DFT results

Calculations on TaW5 [Cmmm, no. 65] with r2SCAN yield an energy above hull of 0.0 meV/atom, a cohesive energy of 8.04 eV/atom, a states at Fermi level of 0.34 per eV per atom, an unenhanced Sommerfeld coefficient of 4.86 mJ/(mol K²), a density of 18.81 g/cm³ and a formation energy with spin-orbit coupling of -0.076 eV/atom.

Calculations on ZrTi2NbN4 [P2/m, no. 10] with r2SCAN yield an energy above hull of 82 meV/atom, a cohesive energy of 6.79 eV/atom, a states at Fermi level of 0.42 per eV per atom, an unenhanced Sommerfeld coefficient of 7.92 mJ/(mol K²) and a density of 6.68 g/cm³.

With r2SCAN, we obtain for CaNiIn5 [P4/mmm, no. 123] an energy above hull of 18 meV/atom, a cohesive energy of 3.00 eV/atom, a states at Fermi level of 0.36 per eV per atom, an unenhanced Sommerfeld coefficient of 5.95 mJ/(mol K²) and a density of 7.04 g/cm³.

Calculations on AgGa5Bi [P4/mmm, no. 123] with r2SCAN yield an energy above hull of 160 meV/atom, a cohesive energy of 2.61 eV/atom, a states at Fermi level of 0.34 per eV per atom, an unenhanced Sommerfeld coefficient of 5.60 mJ/(mol K²), a density of 7.61 g/cm³ and a formation energy with spin-orbit coupling of 0.158 eV/atom.

Calculations on ScTiNi14 [P4/mmm, no. 123] with r2SCAN yield an energy above hull of 55 meV/atom, a cohesive energy of 4.78 eV/atom, a states at Fermi level of 1.07 per eV per atom, an unenhanced Sommerfeld coefficient of 40.3 mJ/(mol K²) and a density of 8.45 g/cm³.

Calculations on YRh2Si4 [Pnma] with r2SCAN yield an energy above hull of 82 meV/atom, a cohesive energy of 5.58 eV/atom, a states at Fermi level of 0.18 per eV per atom, an unenhanced Sommerfeld coefficient of 2.87 mJ/(mol K²) and a density of 6.23 g/cm³.

Calculations on Ca2CuZn [R3m, no. 160] with r²SCAN+rVV10 yield an energy above hull of 20 meV/atom, a cohesive energy of 2.70 eV/atom, a states at Fermi level of 0.58 per eV per atom, an unenhanced Sommerfeld coefficient of 5.52 mJ/(mol K²) and a density of 3.17 g/cm³.

Calculations on Fe2MnAl [I4mm, no. 107] with r2SCAN yield an energy above hull of 80 meV/atom, a cohesive energy of 4.14 eV/atom, a states at Fermi level of 0.73 per eV per atom, an unenhanced Sommerfeld coefficient of 6.88 mJ/(mol K²) and a density of 6.35 g/cm³.